r²SCAN predicts that AgLa2Y (#99) (remark: doubtful) has a lattice parameter c of 9.001 Å.